## radium vanadium sulfide Ra2VS4 (P2_1/m)
r²SCAN+rVV10 results
magnetic moment per atom: 0.00 μB/atom

## scandium zirconium phosphide Sc3ZrP4 (Pm-3m)
r²SCAN+rVV10 results
magnetic moment per atom: 0.00 μB/atom

## FeCo (R-3m)
DFT (r2SCAN) results
magnetic moment per atom: 2.37 μB/atom
observed: FeCo (CuZn type, Pm-3m): saturation moment per atom 2.35 μB (0 K, ordered state)

## SnNb2F11 (Ibam)
DFT (r2SCAN) results
magnetic moment per atom: 0.07 μB/atom

## cesium thallium plutonium oxide Cs2TlPu3O12 (C2/m)
r²SCAN+U results
magnetic moment per atom: 0.28 μB/atom

## Na8Hf(SO4)6 (P-3)
r²SCAN+rVV10 results
magnetic moment per atom: 0.00 μB/atom

## silver copper selenide AgCuSe3 (C2/c)
DFT (r2SCAN) results
magnetic moment per atom: 0.00 μB/atom

## manganese iron rhodium silicide Mn4Fe7RhSi4 (P-43m)
DFT (r2SCAN) results
remark: doubtful
magnetic moment per atom: 0.81 μB/atom